DFT results

| crystal | symmetry | method | remark | result |
|---|---|---|---|---|
| GdLiO2 | R-3m | PBEsol+SOC | other calculations of this phase find no net moment | net magnetic moment 6.95 μB/formula unit |
| NaVF5 | Pnma | r2SCAN | another spin order may be lower | net moment per formula unit 1.00 μB |
| yttrium rhenium aluminum carbide YRe₂AlC | Cmcm, no. 63 | r2SCAN | - | magnetic moment per formula unit 0.00 μB |
| intermetallic Co₂PtCu₄ | P1, no. 1 | r2SCAN | another spin order may be lower | magnetic moment 3.93 μB per formula unit |
| osmium aluminum silicide Os₃AlSi₂ | P4/mmm, no. 123 | r2SCAN | - | total spin moment per formula unit 0.00 μB |
| La3Zn3Ge2SbO14 | P321 | HSE06 | - | net moment 0.00 μB/formula unit |
| lanthanum iridium silicide La₂IrSi₃ | Fddd, no. 70 | r2SCAN+rVV10 | - | total spin moment 0.00 μB per formula unit |
| intermetallic WBi | P-3m1, no. 164 | r2SCAN+rVV10 | - | net magnetic moment 0.00 μB/formula unit |
| lanthanum cerium chloride LaCeCl₆ | P-6, no. 174 | PBE | another spin order may be lower | magnetic moment 1.00 μB/formula unit |
| CuVGe₂O₆ | C2/c, no. 15 | PBE+U | - | total magnetic moment per formula unit 0.00 μB |
| lithium vanadium sulfide LiV₂S₄ | Pnnm, no. 58 | r2SCAN | - | magnetic moment per formula unit 0.00 μB |
| Cs₂Ni(CN)₄ | C2/m, no. 12 | r2SCAN | - | net moment 0.00 μB/formula unit |
| manganese oxide Mn₂O₃ | Pbcn, no. 60 | r2SCAN+rVV10 | - | total spin moment 0.00 μB per formula unit |
| KY(CO₃)₂ | C2/c, no. 15 | r2SCAN | - | magnetic moment 0.00 μB/formula unit |
| HoTa4C5 | I4/m | PBE | 4f moments left out | net moment 0.00 μB/formula unit |
| scandium zirconium silicide Sc₂ZrSi₂ | P4/mbm, no. 127 | r2SCAN | - | magnetic moment 0.00 μB/formula unit |